formula  symmetry  case  experiment  functional  remark  calculated band gap [eV]
CoRuAu₂  I4̄m2  -  -  LDA  -  0.00
BaRh4Si4  I4/m  -  -  r²SCAN  -  0.00
ordered AuCd₀.₇₅Zn₀.₂₅  P4/mmm  -  -  r²SCAN  -  0.00
Cd₂BeZnS₃Se  Pm  -  -  HSE06  -  2.35
Mg₃Y₆Cu₂Ni  Cmmm  under biaxial strain of -0.5% in the (010) plane  -  HSE06  -  0.00
Bi3InTa4O16  P1  -  -  HSE06  -  4.18
aragonite-type LaBO₃  -  -  -  DD-RSH-CAM with spin-orbit coupling  -  8.40
ZrV₂Al₄  I4/mmm  -  -  r²SCAN  -  0.00
KSbSe₂  P1̄  -  -  BLYP  -  1.20
Sr₅Sn₂P₆  Pbam  -  -  HSE06  -  0.75
LaYV₂O₈  I4̄  under biaxial strain of -1% in the (100) plane  -  PBEsol  -  2.79
iseite (Mn₂Mo₃O₈)  -  -  -  HSE06  -  2.63
(010)-oriented CuFe₂S₃ surface  Pnma  4.8 Å thick  -  PBEsol  -  0.00
TaFe₂Al  Fm3̄m  at the lattice parameters of VFe₂Al  -  rSCAN  -  0.74
CdZn2Se3  Cc  -  -  HSE06  -  2.02
TbH₂I  R3̄m  -  -  HSE06  4f levels left out  2.27
Nd₃RuO₇  Amm2  -  -  HSE06  4f levels left out  2.53
CdSnSeO₆  P312  -  -  HSE06  -  2.80
H₄PbNCl₃  R3  -  -  HSE06  -  3.47
AgZn₂GaS₄  -  thin (100)-oriented layer, approximately 11 Å in thickness, {110}-oriented in the parent tetragonal frame, oxygen in place of the outermost sulfur  -  PBEsol  -  1.80
CsCuO₂  Cmcm  -  -  r²SCAN  -  1.35
HfTiSn2C4  P3m1  -3% biaxial strain in the (11-20) plane, other dimensions held  -  DD-RSH-CAM+SOC  -  1.78
Ba(PF₆)₂  P4̄m2  -  -  DD-r2SCANH with spin-orbit coupling  -  14.81
Mg₀.₅Zn₀.₅SiO₃ orthopyroxene  -  -  -  r²SCAN  -  4.67
K₃Nb₃O₆(BO₃)₂  P6̄2m  -  -  HSE06  -  3.47
MoRu₇  P6̄m2  -  -  r²SCAN  -  0.00
AgAlSe₂O₈  C2/m  -  -  LDA  -  1.70
Ni2TeSe  R3m  -  -  r²SCAN  -  0.00
chalcopyrite ZnSiAs₂  -  -  band gap 1.7 eV (chalcopyrite, 298 K)  HSE06  -  1.77
Ga2Al2B3As7  R3m  -  -  HSE06  -  0.93
Ba₂Y(BO₃)₂Cl  P2₁/m  -  -  HSE06  -  5.81
C₁₀H₁₁Cl₄CuN₃  P1̄  -  -  HSE06  -  2.74